Cs2SrF4 [I4/mmm], at 2 GPa; DFT-PBEsol; frequency of the lowest Γ-point optical mode (negative values denote imaginary frequencies) 19.05 cm⁻¹
Hf₄C₃ [R3̄m]; DFT (r2SCAN); N(E_F) including spin-orbit coupling 0.38 per eV per atom; spin-orbit-corrected cohesive energy E_coh 7.66 eV/atom
Pd₆Ge₂P [P6̄2m]; DFT (r2SCAN); real part of the dielectric constant at a wavelength of 633 nm 1.4; ε″(633 nm) 30
Zn5Te4S [Imm2], electrons; HSE06 with spin–orbit coupling; Seebeck coefficient S at T = 900 K and doping concentration 1e+18 cm⁻³ -409 uV/K; Seebeck coefficient S at T = 900 K and doping concentration 1e+19 cm⁻³ -223 uV/K; Seebeck coefficient S at T = 900 K and doping concentration 1e+20 cm⁻³ -105 uV/K
Y₂CoPt [P4/mmm]; DFT-PBEsol; bulk modulus B_0 106 GPa
zincblende Si₀.₅Ge₀.₅, B–vacancy defect pair (B_Ge–Vac_Si), ordered mixed crystal; hybrid DFT (HSE06); E_b (positive means attraction) for B_Ge′ + Vac_Si• + h⁺ -> (B_Ge-Vac_Si)• 0.45 eV; E_b (positive means attraction) for B_Ge′ + Vac_Si• -> (B_Ge-Vac_Si)× 0.31 eV; E_b (positive means attraction) for B_Ge′ + Vac_Si× -> (B_Ge-Vac_Si)′ 0.02 eV; E_b (positive means attraction) for B_Ge′ + Vac_Si′ -> (B_Ge-Vac_Si)′′ -0.48 eV
Hf₅MnZn₄ [P4/mmm]; DFT (r2SCAN); average net Bader charge per Hf atom 1.12 e; average net Bader charge per Mn atom -1.28 e; average net Bader charge per Zn atom -1.08 e
BaCaAuSi₃ [Fmmm]; DFT (r2SCAN); C44 21.7 GPa; C55 62.7 GPa; C66 39.4 GPa
CsAgPuSe₃ [Cmcm]; r2SCAN+rVV10; ⟨V_Bader⟩(Cs) 37.0 Å^3; ⟨V_Bader⟩(Ag) 20.6 Å^3; ⟨V_Bader⟩(Pu) 20.0 Å^3; ⟨V_Bader⟩(Se) 33.9 Å^3
Sc₅RhAu₄ [P4/mmm]; DFT (r2SCAN); real part of the dielectric constant at a wavelength of 633 nm -3.4; ε″(633 nm) 5.6
C13H14N2O3 [P-1]; r2SCAN with spin–orbit coupling; hole-band spin splitting 0.00 meV; spin-splitting parameter α of the valence band 0.00 eV Å; magnitude of the conduction-band spin splitting 0.00 meV; conduction band spin splitting parameter α_c 0.00 eV Å
anticotunnite sodium sulphide, holes; HSE06 with spin–orbit coupling; Seebeck coefficient S at room temperature and doping concentration 1e+18 cm⁻³ 618 uV/K; Seebeck coefficient S at room temperature and doping concentration 1e+19 cm⁻³ 421 uV/K; Seebeck coefficient S at room temperature and doping concentration 1e+20 cm⁻³ 240 uV/K; Seebeck coefficient S at room temperature and doping concentration 1e+21 cm⁻³ 125 uV/K
MgV₂Pd₈ [C2/m]; DFT (r2SCAN); ρλ product along the least favorable axis 23.9 ×10⁻¹⁶ Ω m²
CaSbO2Cl [P21/m], -2% biaxial strain in the (001) plane; DFT (r2SCAN); E(ε) − E(0) 4.475 meV/atom; mean in-plane normal stress in the tension-positive convention -1.905 GPa
InAlTe₃ [Cmc2₁]; DFT (LDA); E_f -0.30 eV/atom
Sc₃CuGa₅ [P6̄2m]; DFT (r2SCAN); interband ε_2 at 0.5 eV 41; interband ε_2 at 0.75 eV 34; interband ε_2 at 1 eV 26; interband ε_2 at 1.25 eV 27; interband ε_2 at 1.5 eV 28; interband ε_2 at 2 eV 23